Calculated properties

tetragonal TiCsO2 (space group I-42d, no. 122), start: HSE06 by spin-polarised G0W0 from HSE06 => E(lowest unoccupied d) − E_CBM (G₀W₀/HSE06) 0.00 eV